MgPb$_2$Se$_4$Sn [No. 10] was studied in r2SCAN, where its frequency of the lowest Γ-point optical mode (negative values denote imaginary frequencies) equals 33.27 cm⁻¹.
Mg4ZrSnO8 [P2/m] was studied in LDA, where its V/N equals 11.1 Å3/atom.
Within r2SCAN, Ni$_4$Sn$_2$YZn [No. 166] is found to have a real part of the dielectric function at 633 nm of -6.3 and an imaginary part of the dielectric function at 633 nm of 13.
Within r2SCAN, CrCuS$_3$Tl [No. 11] is found to have a ΔH$_f$ of -0.64 eV per atom.
Within r2SCAN, TeTm [No. 109] (remark: 4f moments left out) is found to have a highest magnetic moment on any atom of 0.26 μ_B, a magnetic polarization J of 0.00 T, an abs(P(E$_F$)) of 0.00 % and an energy of the lowest non-ferromagnetic order relative to the ferromagnetic state of -14 meV per magnetic atom.
Sc2MgPt [P4/mmm] was studied in r2SCAN, where its Sc 3d projected DOS at the Fermi level (states/eV per Sc atom) equals 0.69 and its Pt 5d projected DOS at the Fermi level (states/eV per Pt atom) equals 0.19.
Within r²SCAN+rVV10, AsNbS$_5$ [No. 2] is found to have a ΔH$_f$ of -0.58 eV per atom.
Within HSE06, MnNiO$_6$Y$_2$ [No. 14] (temperature: 300) is found to have a 4-phonon scattering normalised by total scattering for heat-transporting modes at 300 K (phonon Boltzmann equation, HSE06 hybrid DFT) of 5.0 % and a phonon MFP at 50% of cumulative κ$_L$ at 300 K from the HSE06 Boltzmann transport equation of 50.4 nm.
Within r2SCAN, Heusler YPd2Pb [Fm-3m] is found to have a free-carrier plasma frequency of 5.16 eV, an RMS Fermi velocity of 6.66 ×10⁵ m/s and a λ × ρ$_0$ of 13.2 ×10⁻¹⁶ Ω m².
SnP2O7 [P-1] was studied in r2SCAN, where its highest LO frequency of the IR-active modes equals 1284 cm⁻¹.
Within TM, Co$_6$Rh$_2$Ru [No. 71] is found to have an electronic DOS in a window of about ±0.4 eV centered on the Fermi energy of 1.613 states/eV per atom.
the thallium cerium copper fluoride TlCeCu2F8 [No. 97] was studied in r²SCAN+U, where its in-plane (ab) electron effective mass equals 10 m0 and its electron m* (∥ c) equals 4.2 m0.
Al2S3 [Cc] (at 600 K) was studied in r2SCAN, where its phonon frequency below which 50% of the heat is carried equals 62 cm⁻¹ and its phonon frequency below which 90% of the heat is carried equals 156 cm⁻¹.
Within r2SCAN, Hf$_4$Ni$_3$Pd [No. 25] is found to have a real part of the dielectric function at 633 nm of -0.04 and an imaginary part of the dielectric function at 633 nm of 18.
Within r²SCAN+U+rVV10, F$_{11}$OV$_3$ [No. 4] is found to have a mean atoms-in-molecules (AIM) basin volume for V of 6.5 Å3, a mean atoms-in-molecules (AIM) basin volume for O of 13.3 Å3 and a mean atoms-in-molecules (AIM) basin volume for F of 13.6 Å3.
Within r2SCAN, YMg3Co [P21/m] is found to have a bulk modulus K of 46 GPa.
AgAtIn$_2$Po$_3$ [No. 8] was studied in r²SCAN+rVV10, where its mean atoms-in-molecules (AIM) basin volume for Ag equals 27.0 Å3, its mean atoms-in-molecules (AIM) basin volume for In equals 27.1 Å3, its mean atoms-in-molecules (AIM) basin volume for Po equals 45.7 Å3 and its mean atoms-in-molecules (AIM) basin volume for At equals 52.6 Å3.
I$_4$RbSnTl [No. 107] was studied in r²SCAN+rVV10, where its electron density-of-states effective mass equals 0.71 m0, its N$_c$ at 300 K equals 1.5e+19 cm⁻³, its energy separation to the next conduction band equals 0.00 eV, its effective mass (holes) equals 0.12 m0, its density of states effective mass of holes equals 0.44 m0 and its effective DOS N$_v$ (T = 300 K) equals 7.4e+18 cm⁻³.
Br$_5$SnY [No. 11] was studied in r²SCAN+rVV10, where its computed direct gap E$_g$,dir with spin-orbit coupling included equals 2.87 eV.
Within r2SCAN, Cd substituting for Zn in ZnGeO3 [Pnma] (1 in 8) is found to have an a-axis lattice constant of 5.104 angstrom, a unit-cell parameter b of 7.336 angstrom, a c of 5.023 angstrom, an average bond length at the dopant site (4 nearest neighbors) of 2.203 angstrom and a relative change in volume per atom of 1.538 %.
Within r²SCAN+rVV10, KCeSiS4 [P21] (at 300 K) is found to have a phonon frequency below which 50% of the heat is carried of 32 cm⁻¹ and a phonon frequency below which 90% of the heat is carried of 169 cm⁻¹.
Within r2SCAN, the La$_\text{Hf}$–La$_\text{Hf}$ complex in baddeleyite-type HfO$_2$ (remark: the host may rearrange around La_Hf–La_Hf(0)) is found to have an E$_{bind}$ (La$_\text{Hf}^{0}$ + La$_\text{Hf}^{0}$ -> (La$_\text{Hf}$-La$_\text{Hf}$)$^{0}$, energy released on pairing) of 0.50 eV.
The point defect Mg$_\text{In}$ in cubic In$_2$S$_4$Zn (at the allowed chemical potentials that minimize its formation energy) was studied in r²SCAN with HSE06 band edges (remark: further charges may be stable), where its formation energy with the Fermi level at midgap equals 0.63 eV.
F$_6$LiMnNa$_2$ [No. 14] was studied in HSE06, where its magnitude of the largest Mn magnetic moment within atomic spheres equals 3.29 μ_B.
Within rVV10, A15 V3Sn [Pm-3n] is found to have an a-axis lattice constant of 4.979 angstrom. In the lab, it shows a = 4.96 Å (beta-W type, polycrystal, X-ray diffraction).
Within r2SCAN, the Al$_{10}$Mn (111) surface [No. 227] (outermost layer 3 Al, subsurface 3 Al and 3 Al) is found to have a workfunction of 4.34 eV.
Ag$_2$Ti$_3$ [No. 139] was studied in PET-OMat-S (machine-learned potential), where its frequency of the lowest Γ-point optical mode (negative values denote imaginary frequencies) equals 114.2 cm⁻¹.
Within HSE06, the point defect Al$_\text{Pt}$ in In$_3$Pt$_2$ [No. 164] (1 out of 12) (remark: doubtful: it includes the strain energy of another functional's geometry) is found to have a substitutional energy of 1.97 eV.
AlCCrV [No. 160] was studied in r2SCAN, where its V 3d projected DOS at the Fermi level (states/eV per V atom) equals 0.92, its Cr 3d projected DOS at the Fermi level (states/eV per Cr atom) equals 1.00, its Al 3p projected DOS at the Fermi level (states/eV per Al atom) equals 0.11 and its C 2p projected DOS at the Fermi level (states/eV per C atom) equals 0.070.
Sr2CaCd2Sb2F4 [I4/mmm] was studied in r²SCAN+rVV10, where its ΔH$_f$ equals -2.55 eV per atom.
Within r²SCAN+rVV10, ScHf2Te4 [C2/m] is found to have a C$_{abs}$/V of a small sphere in water (400–700 nm) of 11 μm²/μm³ and a C$_{abs}$/V of a small sphere in water (700–1350 nm) of 9.0 μm²/μm³.
Sc4PtAgAu2 [R-3m] was studied in r2SCAN, where its C$_{abs}$/V of a small sphere in water (400–700 nm) equals 28 μm²/μm³ and its C$_{abs}$/V of a small sphere in water (700–1350 nm) equals 7.2 μm²/μm³.